Simulation summary

At the DFT (LDA) level, Al3 Cu1 Ni1 Pt1 (P4mm, #99) shows a unit cell volume (Z = 1) of 75.58 Å³ and a volume per atom of 12.60 Å³.
At the DFT-PBEsol level, Cu4 In2 Sn1 (R-3m, #166) shows a volume of the unit cell (hexagonal axes) of 354.5 Å³ and a number of formula units Z of 3.
At the HISS level, MgBeGe2As4 (I-4) shows a unit cell volume of 349.5 Å³, a number of formula units Z of 2 and a volume per atom of 21.85 Å³.
According to r²SCAN+rVV10, Br5 Cd2 Cl2 Cs3 (I4/mmm, #139) has a unit cell volume of 836.6 Å³ and a number of atoms in the cell of 24.